Simulation summary

| Formula | Space group | Theory | Softest optical mode frequency at q = 0 (negative if unstable) [1/cm] |
|---|---|---|---|
| AuAlO$_{2}$ | No. 33 | HSE06 | 17.54 |